{"formula": "Co9NbTa2", "sg": "P-3m1, #164", "xc": "DFT (PBE)", "cell volume (12 atoms) [Å³]": 144.5}
{"formula": "HfO8Ti2Zr", "sg": "P1, #1", "xc": "DFT (PBEsol)", "cell volume [Å³]": 129.2, "number of atoms in the cell": 12}
{"formula": "CdO7Si2Sn", "sg": "C2, #5", "xc": "SevenNet-0 (machine-learned potential)", "cell volume (22 atoms) [Å³]": 272.8}
{"formula": "Li2N5Ti4", "sg": "P-3m1, #164", "xc": "r2SCAN meta-GGA", "cell volume [Å³]": 200.6, "number of atoms in the cell": 22}
{"formula": "Cu4S3Se", "sg": "P3m1, #156", "xc": "DFT (PBE)", "cell volume [Å³]": 147.9, "number of formula units Z": 1}
{"formula": "C4NTi4W", "sg": "P63/mmc, #194", "xc": "r2SCAN meta-GGA", "cell volume (Z = 4) [Å³]": 400.4, "volume per atom [Å³]": 10.01}
{"formula": "SiSn", "sg": "Fm-3m, #225", "xc": "GFN1-xTB (tight binding)", "cell volume [Å³]": 157.1, "number of formula units Z": 4}
{"formula": "AgCuO", "sg": "Cmme, #67", "xc": "DFT (PBE)", "cell volume [Å³]": 188.8, "number of formula units Z": 4, "volume per atom [Å³]": 15.73}
{"formula": "Zr5Sn3", "sg": "P63/mcm", "xc": "DFT (PBE)", "cell volume (16 atoms) [Å³]": 366.2, "volume per atom [Å³]": 22.89}
{"formula": "SnGeSe2", "sg": "Pmc21", "xc": "r²SCAN+rVV10", "cell volume [Å³]": 202.6, "number of atoms in the cell": 8}
{"formula": "MnFe3Si2", "sg": "P-3m1", "xc": "r2SCAN meta-GGA", "cell volume (Z = 1) [Å³]": 63.66}
{"formula": "BiCsFe2O5", "sg": "Pmc21, #26", "xc": "r²SCAN+U", "cell volume (18 atoms) [Å³]": 280.6, "volume per atom [Å³]": 15.59}
{"formula": "CdCr2S4 thiospinel", "xc": "r²SCAN+rVV10", "cell volume (56 atoms) [Å³]": 1075}
{"formula": "AlPb6SnZr10", "sg": "P-31m, #162", "xc": "DFT (PBEsol)", "cell volume [Å³]": 396.3, "number of formula units Z": 1}
{"formula": "Na2AgI4", "sg": "P-1", "xc": "r2SCAN meta-GGA", "cell volume (7 atoms) [Å³]": 260.0, "volume per atom [Å³]": 37.14}
{"formula": "demicheleite-(I) (BiIS)", "sg": "Pnma, #62", "xc": "r²SCAN+rVV10", "cell volume [Å³]": 381.2, "number of formula units Z": 4, "volume per atom [Å³]": 31.77}
{"formula": "NiO2Rb", "sg": "C2/m, #12", "xc": "r²SCAN+rVV10", "cell volume (Z = 4) [Å³]": 301.0, "volume per atom [Å³]": 18.81}
{"formula": "Cs2NaVCl6", "sg": "Fm-3m", "xc": "PET-OMat-S (machine-learned potential)", "cell volume (40 atoms) [Å³]": 1154}
{"formula": "Al2MgRu", "sg": "P4/mmm, #123", "xc": "r2SCAN meta-GGA", "cell volume (4 atoms) [Å³]": 61.40, "volume per atom [Å³]": 15.35}
{"formula": "Sr4V2O4(Se2O5)(SeO3)4", "sg": "Fdd2", "xc": "revPBE+D3", "cell volume [Å³]": 3957, "number of formula units Z": 8, "volume per atom [Å³]": 14.99}
{"formula": "GeNi6V", "sg": "P4/mmm, #123", "xc": "r2SCAN meta-GGA", "cell volume (Z = 1) [Å³]": 87.92}
{"formula": "Pd2Pt9Cu", "sg": "P4/mmm", "xc": "r2SCAN meta-GGA", "cell volume [Å³]": 178.9, "number of atoms in the cell": 12}
{"formula": "NbO", "sg": "P4/nmm, #129", "xc": "HSE06 hybrid DFT", "cell volume (Z = 2) [Å³]": 46.07}
{"formula": "BiTe", "sg": "P-3m1, #164", "xc": "rev-vdW-DF2", "cell volume (12 atoms) [Å³]": 418.6}